bismuth indium sulfide Bi3InS6 in P21/m by r2SCAN+rVV10 shifted to the HSE06 gap => calculated onset–gap separation (E_onset − E_gap) 0.30 eV, threshold energy for direct absorption of 10 per micrometer 2.62 eV, coefficient of direct absorption for 589 nm light 1.9 per μm, ideal solar cell efficiency for a 0.5 μm thick absorber with direct absorption only 23.6 %
AgCu3S3 in R-3 by r2SCAN meta-GGA => CIELAB lightness L* 43, a* value 2, b* (CIELAB color) -6, C*ab 6
rubidium lithium zirconium telluride Rb2Li2ZrTe4 in C222 by r2SCAN+rVV10 => minimum Zr–Te interatomic distance 2.73 Å, minimum Li–Te interatomic distance 2.80 Å, minimum Rb–Te interatomic distance 3.86 Å
Ba2MgAg2 intermetallic in P4/mbm by r2SCAN meta-GGA => average Bader volume of Ba 31.2 Å³, average Bader volume of Mg 31.5 Å³, average Bader volume of Ag 37.3 Å³
bixbyite indium oxide in Ia-3, In vacancy adjacent to the O vacancy (VIn–VO) by HSE06 hybrid DFT (remark: the host may rearrange around v_In–v_O(+2)) => binding energy of the complex ((V_In-V_O)[2+] from V_In[0] + V_O[2+], positive if bound) 1.33 eV
Hf4AuZnN2 in P-6m2 by r2SCAN meta-GGA => Re(ε) at 633 nm -2.0, Im(ε) at 633 nm 18
C7H14ClN10O6Pr in P-1 by r2SCAN+rVV10 (remark: 4f levels left out) => calculated monolayer bandgap Eg 4.40 eV, calculated smallest direct gap of the isolated layer 4.42 eV
Ca2InTaO6 in P21/c, at 300 K by r2SCAN meta-GGA => 100 × F_cubic/F_harmonic at classical thermal displacements 16, four-phonon share of heat-carrying phonon scattering in per cent 10, percentage of lattice thermal conductivity from wave-like tunnelling 11
lutetium aluminum oxide Lu3AlO6 in R-3, (21-34) surface plane, outermost layer LuO, subsurface LuO2 by r2SCAN meta-GGA => surface energy γ 1.5 J/m2
amorphous As32Ge22Se30Te16 by r2SCAN meta-GGA (remark: a learned potential made the glass) => static dielectric constant 12.643
F-43m InAs(111)A on Pnma MgB4(100) by r2SCAN+rVV10 with HSE06 band edges => ΔEv (film relative to the substrate) -1.10 eV, ΔEc (film relative to the substrate) -1.48 eV
2H-tungsten ditelluride in P63/mmc, at 600 K by r2SCAN+rVV10 => 100 × F_cubic/F_harmonic at classical thermal displacements 18, four-phonon share of heat-carrying phonon scattering in per cent 7, percentage of lattice thermal conductivity from wave-like tunnelling 0.00
NbTi2SSe5 in P3m1, +2% biaxial strain in the (0001) plane by r2SCAN+rVV10 => DOS within ~0.2 eV of EF 0.441 states/eV per atom, elastic strain energy 7.575 meV/atom, average in-plane normal stress (+ tensile, − compressive) 2.920 GPa
ZnPuO4 in Pnc2 by r2SCAN+U => ΔEf -2.2 eV/atom
Li2AgAuI4 in I-42m by r2SCAN+rVV10 => EFG Vzz (Li) 0.015 ×10²¹ V/m², lithium electric field gradient (EFG) asymmetry parameter 0.00, modulus of the lithium nuclear quadrupole coupling e²Qq/h 0.015 MHz, maximum lithium nuclear quadrupole resonance (NQR) frequency 0.007 MHz, EFG Vzz (Ag) 0.185 ×10²¹ V/m², silver electric field gradient (EFG) asymmetry parameter 0.00
C3I3N3 in R-3c by r2SCAN50+SOC => calculated minimum direct band gap 6.144 eV
rubidium yttrium neptunium telluride Rb3Y3NpTe8 in R-3m by r2SCAN+rVV10 => magnetization 0.060 T
α-cristobalite silica in P41212, +2% biaxial strain in the (100) plane by r2SCANh => calculated band gap 7.0 eV; vs experimental value: unstrained SiO2 (quartz, P3121): band gap = 9.0 eV (approximate)
Ba2Zn2Ga3 in C2/m by r2SCAN meta-GGA (remark: metallic, and in good metals electrons carry most of the heat) => bulk-to-shear modulus ratio 1.92, longitudinal speed of sound 3.38 km s⁻¹, transverse sound velocity 1.87 km s⁻¹, average speed of sound 2.09 km s⁻¹, Debye characteristic temperature 208 K, glass limit of κ_lat 0.44 W m-1 K-1
Zr2TiGa intermetallic in P4/mmm by r2SCAN meta-GGA => density of states at the Fermi level 0.43 per eV per atom
Ca3RhCu intermetallic in P21/m by r2SCAN meta-GGA => volume 25 Å3/atom
magnesium nickel oxide MgNi2O3 in Immm by r2SCAN+U => G-modulus 117 GPa, elastic modulus (E) 294 GPa
lanthanum manganese platinum antimonide La2MnPt3Sb4 in P-4m2 by r2SCAN meta-GGA => Fermi-level density of states g(EF) in the presence of SOC 0.31 per eV per atom
La4CSb2 in I4/mmm by r2SCAN+rVV10 => EFG Vzz (C) 0.72 ×10²¹ V/m², carbon electric field gradient (EFG) asymmetry parameter 0.00, EFG Vzz (Sb) -8.82 ×10²¹ V/m², antimony electric field gradient (EFG) asymmetry parameter 0.00, modulus of the antimony nuclear quadrupole coupling e²Qq/h 116 MHz, maximum antimony nuclear quadrupole resonance (NQR) frequency 34.8 MHz